Computed values

We ran MACE-MPA-0 (machine-learned potential) on Nb3HfCN3 [P4mm] and found that its volume of the conventional unit cell is 90.42 Å³, its number of atoms in the cell is 8 and its volume per atom is 11.30 Å³. We ran PET-MAD-S 1.6 (machine-learned potential) on chalcopyrite BeGeAs$_2$ and found that its volume of the conventional unit cell (16 atoms) is 318.5 Å³ and its volume per atom is 19.91 Å³. When Sc9Ga3O2 [P-3m1] is calculated with DFT-r2SCAN, the volume of the conventional unit cell is 248.9 Å³ and the number of atoms in the cell is 14. When hexagonal diamond (carbon) is calculated with DFT-r2SCAN, the volume of the conventional unit cell (4 atoms) is 22.68 Å³ and the volume per atom is 5.670 Å³. When NaRhS2 [P-3m1] is calculated with DFT-PBEsol, the volume of the conventional unit cell is 70.16 Å³ and the number of formula units Z is 1. When K$_3$(CO$_3$)F [R-3c] is calculated with DFT-r2SCAN, the volume of the conventional unit cell (hexagonal axes) is 768.0 Å³ and the number of atoms in the cell is 48. When IrPtRh$_4$Co$_6$ [P1] is calculated with PET-OMat-S (machine-learned potential), the volume of the conventional unit cell (Z = 1) is 154.2 Å³ and the volume per atom is 12.85 Å³. We ran PET-OMat-S (machine-learned potential) on Al$_2$RuCu [Fm-3m] and found that its volume of the conventional unit cell (16 atoms) is 213.8 Å³ and its volume per atom is 13.36 Å³. We ran DFT (LDA) on ScNiAl2 [Cmcm] and found that its volume of the conventional unit cell (16 atoms) is 241.2 Å³. We ran r2SCAN+rVV10 on AcTl$_2$O [P4/nmm] and found that its volume of the conventional unit cell is 207.0 Å³, its number of formula units Z is 2 and its volume per atom is 25.88 Å³. When CsCuAl2Hf4N8 [P-3m1] is calculated with DFT-r2SCAN, the volume of the conventional unit cell is 209.8 Å³ and the number of atoms in the cell is 16. We ran DFT-PBEsol on HfSnGeSiSe$_8$ [P2] and found that its volume of the conventional unit cell is 552.0 Å³, its number of atoms in the cell is 24 and its volume per atom is 23.00 Å³.